Computed values

Crystal & Space group & Theory & Remark & K/G & Longitudinal wave velocity [km/s] & Transverse speed of sound [km/s] & Mean sound speed [km/s] & Debye temperature [K] & Minimum lattice contribution to the thermal conductivity [W/mK] \\
\hline
CaAu2Sb & Pmmm & r2SCAN meta-GGA & metallic, and in good metals electrons carry most of the heat & 2.31 & 3.19 & 1.67 & 1.87 & 195 & 0.44 \\
Ti4CrGa3 & I4/mmm & r2SCAN meta-GGA & metallic, and in good metals electrons carry most of the heat & 3.28 & 5.65 & 2.63 & 2.96 & 357 & 1.0 \\
In15SnO24 & R-3 & r2SCAN meta-GGA & metallic, and in good metals electrons carry most of the heat & 2.65 & 5.97 & 2.99 & 3.35 & 422 & 1.2 \\
PtAu2In2Bi2 & C2/m & r²SCAN+rVV10 & metallic, and in good metals electrons carry most of the heat & 3.58 & 3.15 & 1.42 & 1.60 & 165 & 0.40 \\
CdCl2-type CdBr2 & - & r²SCAN+rVV10 & - & 2.03 & 2.61 & 1.42 & 1.59 & 154 & 0.32 \\
BiVO3 & P2_1/c & r²SCAN+U & - & 2.49 & 5.68 & 2.91 & 3.26 & 423 & 1.2 \\
Cd4ZnO5 & I4 & r2SCAN meta-GGA & - & 2.79 & 5.20 & 2.56 & 2.87 & 370 & 1.1 \\
SrCuP2O7 & P21/c & r2SCAN meta-GGA & - & 1.86 & 5.66 & 3.16 & 3.52 & 453 & 1.2 \\
Zr12AlSn3 & P4/mmm & r2SCAN meta-GGA & metallic, and in good metals electrons carry most of the heat & 2.39 & 4.83 & 2.50 & 2.80 & 298 & 0.70 \\
Sc2Ni2In & Cmmm & r2SCAN meta-GGA & metallic, and in good metals electrons carry most of the heat & 2.49 & 4.96 & 2.54 & 2.84 & 327 & 0.83 \\
La5Ge2Sb2 & Cmce & r²SCAN+rVV10 & metallic, and in good metals electrons carry most of the heat & 2.03 & 3.33 & 1.82 & 2.02 & 192 & 0.39 \\
Fe(H2PO2)3 & R-3 & r²SCAN+rVV10 & - & 1.28 & 4.46 & 2.76 & 3.04 & 419 & 1.2 \\
BaGaSbS4 & P2_1/m & r²SCAN+rVV10 & - & 2.17 & 2.86 & 1.53 & 1.71 & 170 & 0.37 \\
ZnBe2Se3 & Cc & r2SCAN meta-GGA & - & 1.63 & 5.36 & 3.12 & 3.46 & 387 & 0.91 \\
LiTmSn & P6_3mc & r2SCAN meta-GGA & metallic, and in good metals electrons carry most of the heat & 1.24 & 4.10 & 2.56 & 2.82 & 298 & 0.65 \\
Sr2Bi2O2Se3 & C2/m & r2SCAN meta-GGA & - & 1.99 & 3.34 & 1.83 & 2.04 & 209 & 0.46 \\
FeIr & Cm & r2SCAN meta-GGA & metallic, and in good metals electrons carry most of the heat & 2.19 & 4.94 & 2.63 & 2.94 & 370 & 1.0 \\
Ag2MgSnS4 & P-42m & r2SCAN meta-GGA & - & 3.74 & 4.28 & 1.90 & 2.15 & 222 & 0.54 \\
Ti6NiSb2 & P-62m & r2SCAN meta-GGA & metallic, and in good metals electrons carry most of the heat & 1.85 & 5.81 & 3.25 & 3.62 & 416 & 1.0 \\
Yb(OH)2Cl & P2_1/m & r²SCAN+rVV10 & - & 1.85 & 4.28 & 2.40 & 2.67 & 354 & 1.0 \\
Y3Rh2Zn9 & Immm & r2SCAN meta-GGA & metallic, and in good metals electrons carry most of the heat & 2.62 & 4.47 & 2.25 & 2.52 & 291 & 0.75 \\
V4GaSnN2 & P-6m2 & r2SCAN meta-GGA & metallic, and in good metals electrons carry most of the heat & 1.78 & 5.60 & 3.17 & 3.53 & 449 & 1.2 \\
α-AgSO4 & C2/c & r2SCAN meta-GGA & - & 1.69 & 3.83 & 2.20 & 2.45 & 309 & 0.82 \\
LaNiPdGe2 & P4/nmm & r2SCAN meta-GGA & metallic, and in good metals electrons carry most of the heat & 2.29 & 4.80 & 2.52 & 2.82 & 320 & 0.79 \\